According to r2SCAN+rVV10, K3LaI3Br3 [R3] has a conventional cell volume (hexagonal axes, Z = 3) of 1296 Å³.

At the DFT-r2SCAN level, the titanium tungsten aluminum carbide Ti2W2AlC3 [P3m1] shows a conventional cell volume of 190.8 Å³, a number of formula units Z of 2 and a volume per atom of 11.92 Å³.